{"compound": "monoclinic ZrO2", "space_group": "P2_1/c, No. 14", "system": "Ga-C pair (Ga_{Zr}–C_{O})", "method": "PBE0", "remark": "the host may rearrange around C_O–Ga_Zr(+5); C_O–Ga_Zr(+5) may not be converged; C_O(+6) may not be converged", "binding energy (positive if they attract) (C_O(+6) + Ga_Zr(-1) → C_O–Ga_Zr(+5)) [eV]": 2.54}
{"compound": "monoclinic Ga2O3", "system": "Li-Fe pair (Li_{i}–Fe_{Ga})", "method": "PBE0", "binding energy (positive if they attract) (Fe_Ga(+1) + Li_i(+1) → Fe_Ga–Li_i(+2)) [eV]": -0.30, "binding energy (positive if they attract) (Fe_Ga(0) + Li_i(+1) → Fe_Ga–Li_i(+1)) [eV]": 0.03, "binding energy (positive if they attract) (Fe_Ga(-1) + Li_i(+1) → Fe_Ga–Li_i(0)) [eV]": 0.71}
{"compound": "monoclinic HfO2", "space_group": "P21/c", "system": "Al on Hf's site next to a vacancy of O", "method": "HSE06", "binding energy (positive if they attract) (Al_Hf(0) + v_O(+2) → Al_Hf–v_O(+2)) [eV]": 0.95, "binding energy (positive if they attract) (Al_Hf(-1) + v_O(+2) → Al_Hf–v_O(+1)) [eV]": 1.26, "binding energy (positive if they attract) (Al_Hf(-1) + v_O(+1) → Al_Hf–v_O(0)) [eV]": 0.62, "binding energy (positive if they attract) (Al_Hf(-1) + v_O(0) → Al_Hf–v_O(-1)) [eV]": 0.06, "binding energy (positive if they attract) (Al_Hf(-1) + v_O(-1) → Al_Hf–v_O(-2)) [eV]": -0.21}
{"compound": "AlN", "system": "vacancy-Zn pair (Vac_{Al}–Zn_{Al})", "method": "HSE06", "remark": "Zn_Al–v_Al(+1) can rearrange into a lower defect; Zn_Al–v_Al can rearrange into a lower defect; v_Al can rearrange into a lower defect", "binding energy (positive if they attract) (Zn_Al(0) + v_Al(+1) → Zn_Al–v_Al(+1)) [eV]": 0.17}
{"compound": "β-Si3N4", "system": "Si-B pair (Si_{N}–B_{Si})", "method": "r2SCAN", "remark": "B_Si–Si_N(0) can rearrange into a lower defect; B_Si–Si_N can rearrange into a lower defect", "binding energy (positive if they attract) (B_Si(-1) + Si_N(+1) → B_Si–Si_N(0)) [eV]": 1.71}
{"compound": "low quartz (SiO2)", "system": "Zr-P pair (Zr_{Si}–P_{Si})", "method": "PBE0", "binding energy (positive if they attract) (P_Si(+1) + Zr_Si(0) → P_Si–Zr_Si(+1)) [eV]": 0.41}
{"compound": "ordered Hf0.5Zr0.5O2", "space_group": "Pc, No. 7", "system": "Ga-F pair (Ga_{Hf}–F_{O}), ordered alloy", "method": "HSE06", "remark": "the host may rearrange around F_O–Ga_Hf(-2)", "binding energy (positive if they attract) (F_O(-1) + Ga_Hf(-1) → F_O–Ga_Hf(-2)) [eV]": 1.09}
{"compound": "hafnon (HfSiO4)", "system": "Si-Al pair (Si_{Hf}–Al_{Si})", "method": "r2SCAN", "remark": "Al_Si–Si_Hf can rearrange into a lower defect", "binding energy (positive if they attract) (Al_Si(0) + Si_Hf(0) → Al_Si–Si_Hf(0)) [eV]": 0.83, "binding energy (positive if they attract) (Al_Si(-1) + Si_Hf(0) → Al_Si–Si_Hf(-1)) [eV]": 0.65, "binding energy (positive if they attract) (Al_Si(-1) + Si_Hf(-1) → Al_Si–Si_Hf(-2)) [eV]": 0.27, "binding energy (positive if they attract) (Al_Si(-1) + Si_Hf(-2) → Al_Si–Si_Hf(-3)) [eV]": -0.23}